First-principles data

Q: What does PBEsol+DMFT give for Ir4Ni2Pd3 [Immm, orthorhombic]?
A: The γ is 34.992 mJ/(mol K²).

Q: What does PBEsol+DMFT give for Sc2NiAg [P4/mmm, tetragonal]?
A: The γ is 7.580 mJ/(mol K²).

Task: estimate the PBEsol+DMFT result for Hf3NbCN3 [Amm2].
Answer: γ 6.032 mJ/(mol K²)

Q: What does PBEsol+DMFT give for Heusler TiCo2Sn [Fm-3m]?
A: The γ is 24.392 mJ/(mol K²).

Task: estimate the PBEsol+DMFT result for NbTa7 [P4/mmm, tetragonal].
Answer: γ 26.000 mJ/(mol K²)

When Fe2B (I4/mcm) is measured, the Sommerfeld coefficient is 10.641 mJ/(mol K²).
Q: What does PBEsol+DMFT give for tetragonal diiron boride (Fe2B)?
A: The γ is 43.92 mJ/(mol K²).

Q: What does PBEsol+DMFT give for ZrVSe2Te2 [P2/m, monoclinic] (lattice fixed to that of ZrHfSe2Te2)?
A: The γ is 45.846 mJ/(mol K²).

Q: What does PBEsol+DMFT give for Y2TiInN [P4/mmm]?
A: The γ is 43.730 mJ/(mol K²).

Q: What does PBEsol+DMFT give for TiWCo5IrAl4 [Pmmm, orthorhombic]?
A: The γ is 43.88 mJ/(mol K²).

Q: What does PBEsol+DMFT give for barium cuprate (BaCuO2) [Cmmm, orthorhombic]?
A: The γ is 2.000 mJ/(mol K²).

Q: What does PBEsol+DMFT give for Co3InAl2 [P4/mmm, tetragonal]?
A: The γ is 11.196 mJ/(mol K²).

Q: What does PBEsol+DMFT give for HfZrTi2Ir2 [Imm2, orthorhombic] (1:1 superlattice)?
A: The γ is 12.210 mJ/(mol K²).

Q: What does PBEsol+DMFT give for ZrVSn [P4/nmm]?
A: The γ is 5.004 mJ/(mol K²).

Task: estimate the PBEsol+DMFT result for Sc2RuIr [Fm-3m, cubic].
Answer: γ 4.792 mJ/(mol K²)

Q: What does PBEsol+DMFT give for ScTiIrGa [P4mm, tetragonal]?
A: The γ is 10.264 mJ/(mol K²).

Task: estimate the PBEsol+DMFT result for CoPtNi [P-6m2, hexagonal].
Answer: γ 55.86 mJ/(mol K²)

Task: estimate the PBEsol+DMFT result for Sr2HfNiO6 [P4/mmm, tetragonal].
Answer: γ 3.96 mJ/(mol K²)

Task: estimate the PBEsol+DMFT result for PdNiSn2 [P-3m1, trigonal].
Answer: γ 5.576 mJ/(mol K²)

Q: What does PBEsol+DMFT give for rhodium diantimonide (RhSb2) [P21/c, monoclinic] (uniaxial strain ∥ [100]: -2.4%)?
A: The γ is 0.390 mJ/(mol K²).

Q: What does PBEsol+DMFT give for TiWPt6 [P-6m2]?
A: The γ is 9.320 mJ/(mol K²).

Q: What does PBEsol+DMFT give for Pt3Ni [P4/mmm, tetragonal]?
A: The γ is 21.340 mJ/(mol K²).

Task: estimate the PBEsol+DMFT result for SrRu2GeP [I4mm, tetragonal].
Answer: γ 5.685 mJ/(mol K²)

Task: estimate the PBEsol+DMFT result for a (110)-oriented surface of NbNi2Al [P4/mmm, tetragonal] (film thickness 13.7 Å).
Answer: γ 6.812 mJ/(mol K²)

Task: estimate the PBEsol+DMFT result for TiMn2Fe5 [I4/mmm, tetragonal] (at 10 GPa).
Answer: γ 54.840 mJ/(mol K²)

Task: estimate the PBEsol+DMFT result for Fe2ZnSi [P4/mmm, tetragonal].
Answer: γ 27.356 mJ/(mol K²)

Task: estimate the PBEsol+DMFT result for Pd6Pt [C2/m, monoclinic].
Answer: γ 34.650 mJ/(mol K²)

Task: estimate the PBEsol+DMFT result for L12 Ni3Co [Pm-3m, cubic] ((001) plane strained biaxially by +1.6%).
Answer: γ 110.80 mJ/(mol K²)

Q: What does PBEsol+DMFT give for Co3Ni [Pm-3m, cubic] (at 8 GPa)?
A: The γ is 62.92 mJ/(mol K²).

Q: What does PBEsol+DMFT give for ErCoZn [Imma]?
A: The γ is 6.192 mJ/(mol K²).

Q: What does PBEsol+DMFT give for HfVMo2N4 [P3m1] (-0.5% biaxial strain in the (0001) plane)?
A: The γ is 15.328 mJ/(mol K²).

Q: What does PBEsol+DMFT give for AlCo2Cu5 [C2/m, monoclinic]?
A: The γ is 40.728 mJ/(mol K²).

Task: estimate the PBEsol+DMFT result for V3Al [Cmcm, orthorhombic].
Answer: γ 6.600 mJ/(mol K²)